{"formula": "SrMnGe3", "sg": "P63/mmc", "xc": "r²SCAN", "volume-normalised absorption cross-section of a small spherical particle in water over 400–700 nm [μm²/μm³]": 12, "volume-normalised absorption cross-section of a small spherical particle in water over 700–1350 nm [μm²/μm³]": 3.6}
{"formula": "LaRhAs (lanthanum rhodium arsenide)", "sg": "I4_1md", "xc": "r²SCAN", "volume-normalised absorption cross-section of a small spherical particle in water over 400–700 nm [μm²/μm³]": 18, "volume-normalised absorption cross-section of a small spherical particle in water over 700–1350 nm [μm²/μm³]": 5.3}
{"formula": "Y2Ni2Ir2P3 (yttrium nickel iridium phosphide)", "sg": "I-4m2", "xc": "r²SCAN", "volume-normalised absorption cross-section of a small spherical particle in water over 400–700 nm [μm²/μm³]": 13, "volume-normalised absorption cross-section of a small spherical particle in water over 700–1350 nm [μm²/μm³]": 4.8}
{"formula": "Mg2CuAu4Sn intermetallic", "sg": "R-3m", "xc": "r²SCAN", "volume-normalised absorption cross-section of a small spherical particle in water over 400–700 nm [μm²/μm³]": 12, "volume-normalised absorption cross-section of a small spherical particle in water over 700–1350 nm [μm²/μm³]": 3.0}
{"formula": "La3Ir2Ga3", "sg": "C2/m", "xc": "r²SCAN", "volume-normalised absorption cross-section of a small spherical particle in water over 400–700 nm [μm²/μm³]": 17, "volume-normalised absorption cross-section of a small spherical particle in water over 700–1350 nm [μm²/μm³]": 5.4}
{"formula": "LaZrCu2 intermetallic", "sg": "P4/mmm", "xc": "r²SCAN", "volume-normalised absorption cross-section of a small spherical particle in water over 400–700 nm [μm²/μm³]": 19, "volume-normalised absorption cross-section of a small spherical particle in water over 700–1350 nm [μm²/μm³]": 6.8}
{"formula": "Ba2Ca3Al3Ge4", "sg": "P-62m", "xc": "r²SCAN", "volume-normalised absorption cross-section of a small spherical particle in water over 400–700 nm [μm²/μm³]": 11, "volume-normalised absorption cross-section of a small spherical particle in water over 700–1350 nm [μm²/μm³]": 4.6}
{"formula": "ScMg3Ag4 intermetallic", "sg": "P4/mmm", "xc": "r²SCAN", "volume-normalised absorption cross-section of a small spherical particle in water over 400–700 nm [μm²/μm³]": 20, "volume-normalised absorption cross-section of a small spherical particle in water over 700–1350 nm [μm²/μm³]": 4.7}
{"formula": "Mg2Al3Sn intermetallic", "sg": "R-3m", "xc": "r²SCAN", "volume-normalised absorption cross-section of a small spherical particle in water over 400–700 nm [μm²/μm³]": 5.9, "volume-normalised absorption cross-section of a small spherical particle in water over 700–1350 nm [μm²/μm³]": 1.9}
{"formula": "Zr2Pt2Al intermetallic", "sg": "P4/mbm", "xc": "r²SCAN", "volume-normalised absorption cross-section of a small spherical particle in water over 400–700 nm [μm²/μm³]": 14, "volume-normalised absorption cross-section of a small spherical particle in water over 700–1350 nm [μm²/μm³]": 4.5}
{"formula": "Ca4Ag3Ga intermetallic", "sg": "P4/mmm", "xc": "r²SCAN", "volume-normalised absorption cross-section of a small spherical particle in water over 400–700 nm [μm²/μm³]": 39, "volume-normalised absorption cross-section of a small spherical particle in water over 700–1350 nm [μm²/μm³]": 5.9}
{"formula": "TiCuSn2 intermetallic", "sg": "P4/nmm", "xc": "r²SCAN", "volume-normalised absorption cross-section of a small spherical particle in water over 400–700 nm [μm²/μm³]": 11, "volume-normalised absorption cross-section of a small spherical particle in water over 700–1350 nm [μm²/μm³]": 3.8}
{"formula": "SrGa2Al3", "sg": "C2/m", "xc": "r²SCAN", "volume-normalised absorption cross-section of a small spherical particle in water over 400–700 nm [μm²/μm³]": 9.2, "volume-normalised absorption cross-section of a small spherical particle in water over 700–1350 nm [μm²/μm³]": 3.3}
{"formula": "W2MnFe3", "sg": "P63/mmc", "xc": "r²SCAN", "volume-normalised absorption cross-section of a small spherical particle in water over 400–700 nm [μm²/μm³]": 10, "volume-normalised absorption cross-section of a small spherical particle in water over 700–1350 nm [μm²/μm³]": 2.7}
{"formula": "Hf4RhZn intermetallic", "sg": "P4/mmm", "xc": "r²SCAN", "volume-normalised absorption cross-section of a small spherical particle in water over 400–700 nm [μm²/μm³]": 12, "volume-normalised absorption cross-section of a small spherical particle in water over 700–1350 nm [μm²/μm³]": 6.2}
{"formula": "La2Ir4Ga3Al", "sg": "P-4m2", "xc": "r²SCAN", "volume-normalised absorption cross-section of a small spherical particle in water over 400–700 nm [μm²/μm³]": 13, "volume-normalised absorption cross-section of a small spherical particle in water over 700–1350 nm [μm²/μm³]": 5.2}
{"formula": "MgGaAl4 intermetallic", "sg": "Cmmm", "xc": "r²SCAN", "volume-normalised absorption cross-section of a small spherical particle in water over 400–700 nm [μm²/μm³]": 3.2, "volume-normalised absorption cross-section of a small spherical particle in water over 700–1350 nm [μm²/μm³]": 1.3}
{"formula": "Ba2Zn4In3Al", "sg": "P-4m2", "xc": "r²SCAN", "volume-normalised absorption cross-section of a small spherical particle in water over 400–700 nm [μm²/μm³]": 16, "volume-normalised absorption cross-section of a small spherical particle in water over 700–1350 nm [μm²/μm³]": 6.9}
{"formula": "L21 Rh2FeSn", "xc": "r²SCAN", "volume-normalised absorption cross-section of a small spherical particle in water over 400–700 nm [μm²/μm³]": 11, "volume-normalised absorption cross-section of a small spherical particle in water over 700–1350 nm [μm²/μm³]": 3.7}
{"formula": "Pd4Cu4Au3 intermetallic", "sg": "Immm", "xc": "r²SCAN", "volume-normalised absorption cross-section of a small spherical particle in water over 400–700 nm [μm²/μm³]": 22, "volume-normalised absorption cross-section of a small spherical particle in water over 700–1350 nm [μm²/μm³]": 4.9}
{"formula": "Ti3Ir2Pd intermetallic", "sg": "P4/mmm", "xc": "r²SCAN", "volume-normalised absorption cross-section of a small spherical particle in water over 400–700 nm [μm²/μm³]": 11, "volume-normalised absorption cross-section of a small spherical particle in water over 700–1350 nm [μm²/μm³]": 5.1}
{"formula": "ZrV6P4 (zirconium vanadium phosphide)", "sg": "P-6m2", "xc": "r²SCAN", "volume-normalised absorption cross-section of a small spherical particle in water over 400–700 nm [μm²/μm³]": 13, "volume-normalised absorption cross-section of a small spherical particle in water over 700–1350 nm [μm²/μm³]": 4.3}
{"formula": "La2MgNi3As4 (lanthanum magnesium nickel arsenide)", "sg": "P-4m2", "xc": "r²SCAN", "volume-normalised absorption cross-section of a small spherical particle in water over 400–700 nm [μm²/μm³]": 14, "volume-normalised absorption cross-section of a small spherical particle in water over 700–1350 nm [μm²/μm³]": 6.4}
{"formula": "CaInGa intermetallic", "sg": "P6_3mc", "xc": "r²SCAN", "volume-normalised absorption cross-section of a small spherical particle in water over 400–700 nm [μm²/μm³]": 9.3, "volume-normalised absorption cross-section of a small spherical particle in water over 700–1350 nm [μm²/μm³]": 1.4}